[r²SCAN] TiS2O8 (R3): maximum e33 over all directions = 0.23 C/m², maximum longitudinal piezoelectric strain coefficient = 5.1 pC/N, max. piezo charge constant d (shear mode) = 9.9 pC/N, magnitude of the hydrostatic piezoelectric coefficient dh = 0.5 pC/N, largest longitudinal piezoelectric voltage constant = 37.1 mV m/N, max. thickness-mode k² = 0.5 %
[r²SCAN] Nb2BaF12 (P1): maximum e33 over all directions = 0.50 C/m², max. piezo charge constant d (shear mode) = 46.1 pC/N, largest longitudinal piezoelectric voltage constant = 380 mV m/N, max. thickness-mode k² = 5.9 %, maximum thickness-shear electromechanical coupling coefficient k² = 9.4 %, maximum e31,f = 0.39 C/m²
[r²SCAN+rVV10 and r²SCAN] AlScBa2Te5 (Cmc21): maximum e33 over all directions = 0.14 C/m², magnitude of the hydrostatic piezoelectric coefficient dh = 4.2 pC/N, max. thickness-mode k² = 0.3 %, maximum e31,f = 0.44 C/m², largest energy harvesting figure of merit e31,f²/ε = 1.5 GPa
[r²SCAN] ScCuBi2S5 (Cmc21): maximum e33 over all directions = 1.61 C/m², maximum longitudinal piezoelectric strain coefficient = 30.5 pC/N, max. piezo charge constant d (shear mode) = 60.5 pC/N, magnitude of the hydrostatic piezoelectric coefficient dh = 8.9 pC/N, largest longitudinal piezoelectric voltage constant = 141 mV m/N, max. thickness-mode k² = 15.2 %
[r²SCAN+U and HSE06] CsCrF4 (P-62m): maximum e33 over all directions = 0.00 C/m², maximum longitudinal piezoelectric strain coefficient = 0.1 pC/N, max. piezo charge constant d (shear mode) = 0.1 pC/N, magnitude of the hydrostatic piezoelectric coefficient dh = 0.0 pC/N, largest longitudinal piezoelectric voltage constant = 1.1 mV m/N, max. thickness-mode k² = 0.0 %
[r²SCAN+rVV10 and HSE06] NiO4F2 (Pca21): maximum e33 over all directions = 0.10 C/m², maximum longitudinal piezoelectric strain coefficient = 2.3 pC/N, max. piezo charge constant d (shear mode) = 2.9 pC/N, magnitude of the hydrostatic piezoelectric coefficient dh = 0.6 pC/N, largest longitudinal piezoelectric voltage constant = 64.8 mV m/N, max. thickness-mode k² = 0.6 %
[r²SCAN] Zn2GeS4 (I-42m): maximum e33 over all directions = 0.13 C/m², maximum longitudinal piezoelectric strain coefficient = 1.8 pC/N, max. piezo charge constant d (shear mode) = 5.5 pC/N, magnitude of the hydrostatic piezoelectric coefficient dh = 0.0 pC/N, largest longitudinal piezoelectric voltage constant = 24.6 mV m/N, max. thickness-mode k² = 0.2 %
[r²SCAN+rVV10 and r²SCAN] MgCd4Te5 (R3m): maximum e33 over all directions = 0.13 C/m², maximum longitudinal piezoelectric strain coefficient = 3.4 pC/N, max. piezo charge constant d (shear mode) = 5.6 pC/N, magnitude of the hydrostatic piezoelectric coefficient dh = 0.1 pC/N, largest longitudinal piezoelectric voltage constant = 39.6 mV m/N, max. thickness-mode k² = 0.3 %
[GGA-PBEsol] InGdO3 (P63cm): maximum e33 over all directions = 0.05 C/m², maximum longitudinal piezoelectric strain coefficient = 0.5 pC/N, max. piezo charge constant d (shear mode) = 0.7 pC/N, magnitude of the hydrostatic piezoelectric coefficient dh = 0.2 pC/N, largest longitudinal piezoelectric voltage constant = 4.4 mV m/N, max. thickness-mode k² = 0.0 %